| compound | symmetry | method | result |
|---|---|---|---|
| GaTeCl | Pnnm | r²SCAN+rVV10 | nearest neighbours (Ga–Cl) 2.19 Å; nearest neighbours (Ga–Te) 2.63 Å |
| CaLa$_{5}$Te$_{6}$ | C2/m | r²SCAN+rVV10 | nearest neighbours (Ca–Te) 3.15 Å; nearest neighbours (La–Te) 3.22 Å |
| Rb$_{3}$AgSn$_{2}$Cl$_{9}$ | P-3m1 | r²SCAN+rVV10 | nearest neighbours (Sn–Cl) 2.62 Å; nearest neighbours (Ag–Cl) 2.63 Å; nearest neighbours (Rb–Cl) 3.62 Å |
| Ba$_{2}$Mg$_{12}$Au$_{7}$ | P-6 | r²SCAN | nearest neighbours (Mg–Au) 2.66 Å; nearest neighbours (Ba–Au) 3.47 Å |
| BaCu2Se2 | I4/mmm | r²SCAN | nearest neighbours (Cu–Se) 2.50 Å; nearest neighbours (Ba–Se) 3.39 Å |
| PdAg$_{6}$Zn$_{10}$ | P-31m | r²SCAN | nearest neighbours (Pd–Zn) 2.61 Å; nearest neighbours (Ag–Zn) 2.62 Å; nearest neighbours (Zn–Zn) 2.63 Å |
| W$_{2}$MoMn$_{3}$B$_{4}$ | Amm2 | r²SCAN | nearest neighbours (B–B) 1.80 Å; nearest neighbours (Mn–B) 2.23 Å; nearest neighbours (W–B) 2.32 Å; nearest neighbours (Mo–B) 2.33 Å |
| K4PbO4 | P-1 | r²SCAN | nearest neighbours (Pb–O) 2.07 Å; nearest neighbours (K–O) 2.61 Å |
| La$_{2}$MnRh$_{4}$Sb$_{3}$ | P-4m2 | r²SCAN | nearest neighbours (Rh–Sb) 2.58 Å; nearest neighbours (Mn–Rh) 2.59 Å; nearest neighbours (La–Sb) 3.38 Å |
| CsMgSbCl$_{6}$ | P312 | r²SCAN+rVV10 | nearest neighbours (Mg–Cl) 2.51 Å; nearest neighbours (Sb–Cl) 2.66 Å; nearest neighbours (Cs–Cl) 3.43 Å |
| BaTi8O16 | P-1 | r²SCAN+U | nearest neighbours (Ti–O) 1.86 Å; nearest neighbours (Ba–O) 2.89 Å |
| Ti$_{2}$AlB$_{6}$ | P6/mmm | r²SCAN | nearest neighbours (B–B) 1.73 Å; nearest neighbours (Ti–B) 2.35 Å; nearest neighbours (Al–B) 2.37 Å |